Compound & Theory & Remark & Cahill–Pohl κ$_{min}$ at 300 K [W/m-K] & Glass-limit thermal conductivity from Cahill's formula for T ≫ Θ$_D$ [W/m-K] & Longitudinal sound speed c$_L$ [km/s] & S-wave velocity [km/s] \\
\hline
glassy Si$_{16}$Sb$_{12}$Te$_{49}$S$_{23}$ & r2SCAN+rVV10 & a learned potential made the glass; its conductivities tend to be high & 0.24 & 0.24 & 2.19 & 1.18 \\
glassy Sb$_7$Te$_{43}$S$_{50}$ & r2SCAN+rVV10 & a learned potential made the glass; its conductivities tend to be high & 0.27 & 0.28 & 2.33 & 1.25 \\